Calculated properties

Compound	Space group	Method	Result
LiTaS₃	R3c	DFT (r2SCAN)	unit-cell volume (hexagonal axes, Z = 6) 574.6 Å³; volume per atom 19.15 Å³
Cs5Ga3Se7	C2/m	r²SCAN+rVV10	volume of the conventional unit cell (Z = 4) 2120 Å³; volume per atom 35.33 Å³
Ag₂Cu₇	R3̄	DFT (r2SCAN)	unit cell volume (hexagonal axes, Z = 3) 347.1 Å³; volume per atom 12.86 Å³
Li₈O₂BrCl₃	Amm2	DFT (PBEsol)	unit cell volume (28 atoms) 375.6 Å³
KAg₃Ru₂(SO₄)₆	P1̄	DFT (r2SCAN)	cell volume V (Z = 1) 509.4 Å³
Fe₂OCl₄·4H₂O	P4̄2m	r²SCAN+rVV10	unit cell volume (19 atoms) 284.8 Å³; volume per atom 14.99 Å³
CaLaCo4Ge4	P4/mmm	DFT (r2SCAN)	cell volume 168.3 Å³; number of atoms in the cell 10
Hf₃Si₃N₈	C2	DFT (PBEsol)	conventional cell volume (Z = 2) 322.5 Å³
Ti₂CN	C2/m	DFT (r2SCAN)	conventional cell volume (16 atoms) 156.6 Å³
Cs₃PtH₃	P4/mmm	r²SCAN+rVV10	cell volume V 188.7 Å³; number of formula units Z 1
Zn4S2SeTe	I-42m	DFT (r2SCAN)	unit cell volume (16 atoms) 359.0 Å³
Li₄OI₂	I4/mmm	r²SCAN-L	conventional cell volume (14 atoms) 266.4 Å³
NaAg₂SeCl₈	P2/m	r²SCAN+rVV10	cell volume (12 atoms) 289.4 Å³; volume per atom 24.12 Å³
Ti₂AlC MAX phase	P6₃/mmc	DFT (LDA)	unit cell volume (8 atoms) 106.5 Å³
Sr₂Au₃AlSi₄	P4̄m2	DFT (r2SCAN)	conventional cell volume 197.9 Å³; number of formula units Z 1
yellow InI₃	-	r²SCAN+D3(BJ)	unit-cell volume (16 atoms) 704.7 Å³; volume per atom 44.04 Å³